Simulation summary

- Li2CoSnS4 (Pc, no. 7): r²SCAN slope of Eg versus pressure -12.2 meV/GPa, calculated V(dE_g/dV) 0.51 eV, calculated slope of the minimum direct gap vs. ln(V/V0) 0.23 eV, d ln μ/d ln V of the magnetic moment μ 0.04, hydrostatic bulk modulus 41.9 GPa
- Ba6Sb2PS (P21/c, no. 14): r2SCAN+rVV10 zz component of the Sb electric-field-gradient tensor in its principal axis system -5.44 ×10²¹ V/m², ηQ(Sb) 0.69, magnitude of the Sb quadrupole coupling constant 71.4 MHz, frequency of the uppermost Sb NQR line 19.9 MHz, zz component of the P electric-field-gradient tensor in its principal axis system 1.50 ×10²¹ V/m², ηQ(P) 0.91
- BaSrCa2Ni (P4/mmm): r²SCAN second-order elastic constant C11 34.0 GPa, second-order elastic constant C12 13.9 GPa, second-order elastic constant C13 13.9 GPa, second-order elastic constant C33 33.4 GPa, second-order elastic constant C44 11.8 GPa, second-order elastic constant C66 13.5 GPa
- Hf4IrAuSi4 (P4/m): r²SCAN mean atomic volume 16.4 Å³ per atom
- MnP-type palladium monosilicide: r²SCAN E_f -0.51 eV atom⁻¹ [experiment: formation enthalpy -57.7 kJ/mol (298 K)]
- CaMgPtGaO6 (R3, no. 146): PBEsol E_f -1.78 eV atom⁻¹
- LiMgAgSi (F-43m), (311) surface: r2SCAN+rVV10 (remark: perhaps lowered by a distortion) specific surface energy 0.76 J/m2
- Na3MgHP2O8 (P-1), electrons: r2SCAN+SOC thermopower S with 1e+18 carriers/cm³ at 600 K -492 μV/K, thermopower S with 1e+19 carriers/cm³ at 600 K -296 μV/K, thermopower S with 1e+20 carriers/cm³ at 600 K -122 μV/K
- ZrTi2AuC (P4/mmm): r²SCAN reflectance (λ = 450 nm) 52 %, reflectance (λ = 550 nm) 51 %, reflectance (λ = 633 nm) 51 %, reflectance (λ = 650 nm) 50 %
- Na2HoPuTe4 (P2/m): r2SCAN+rVV10 (remark: 4f levels left out) energy above the ground-state hull 1 meV atom⁻¹, crystallographic density Dx 6.35 g/cm³, total magnetization excluding 4f moments 0.00 μB per formula unit
- KNaZnO2 (C2/c, no. 15): r²SCAN largest phonon frequency in the Brillouin zone 557 cm^-1, frequency of the highest longitudinal optical (LO) mode at the Γ point 557 cm^-1, first moment of the normalized phonon density of states 247 cm^-1, Debye characteristic temperature from the first moment of the phonon spectrum 473 K, width of the largest phonon bandgap 10 cm^-1, zero-point vibrational energy 45.9 meV atom⁻¹
- 6H-SiC (P63mc): r²SCAN temperature coefficient of the conduction band edge at 300 K (fixed lattice) -0.09 meV/K, zero-point renormalization of the conduction band minimum at fixed lattice parameters -94 meV, CB edge energy shift ΔEc at 300 K excluding lattice expansion -105 meV
- BaYSi4N7 (P63mc): r²SCAN G-modulus 117 GPa, Young's modulus E 288 GPa, ν 0.24, crystallographic density Dx 4.62 g/cm³, hydrostatic bulk modulus 182 GPa, Ranganathan–Ostoja-Starzewski anisotropy index 0.02 [experiment: density 4.634 g/cm³ (powder, from X-ray cell)]
- NiPt3Al4 (R3, no. 146): r²SCAN interband ε2 at 3 eV 15, interband ε2 at 5 eV 8.8
- AgVF5 (C2/c): r2SCAN+U shifted to the HSE06 gap n (λ = 589 nm, E at 3° to c) 1.61, refractive index along the b axis at 589 nm 1.76, index of refraction at 589 nm approximately perpendicular to the bc-plane 1.96
- CaZnV2O6 (P-1): r2SCAN+U electron effective mass for density of states calculations 7.0 m0, Nc at 300 K 4.6e+20 cm⁻³, E(next same-spin CB) − E(lowest CB) 0.01 eV, separation between the spin-up and spin-down conduction band minima 0.74 eV, hole effective mass 4.8 m0, hole DOS mass mdh 4.4 m0
- Mg2TaN3 (Cmc21), (100) surface, ending in Mg over N, from the bulk band edges: r²SCAN surface EA 1.55 eV
- ScSeF (Pmmn): SevenNet-l3i5+D3(BJ) (machine-learned potential) lowest zone-centre optic mode frequency (negative when imaginary) 59.33 cm^-1
- TiRu2NiAl2 (Cmmm, no. 65): PBEsol Debye temperature (elastic) 544.0 K
- AsSO (I4/mmm, no. 139): PBEsol mean atomic volume 14.7 Å³ per atom
- In0.75Bi0.25N (P63mc, no. 186), randomly mixed alloy: r²SCAN (remark: The cell didn't keep the structure that is given, since its atoms moved up to 1.4 Å from their sites, so its values are those of a distorted form) mixing enthalpy ΔH_mix 59.3 meV atom⁻¹, symmetric Margules parameter W 0.633 eV per shared site, crystallographic density Dx 7.61 g/cm³, (V − V_Vegard)/V_Vegard -0.7 %
- Ti6Sb2O (C2/m): r²SCAN average Sb-site bond length (8 nearest neighbors) 2.779 Å
- KPb2CeSe4 (P2/m, no. 10): r2SCAN+rVV10 energy above the ground-state hull 62 meV atom⁻¹, cohesive energy Ec 4.07 eV atom⁻¹, crystallographic density Dx 6.38 g/cm³, E_form (SOC) -1.208 eV atom⁻¹
- BaGeSe3 (C2/m, no. 12): r2SCAN+rVV10 second-order elastic constant C46 5.0 GPa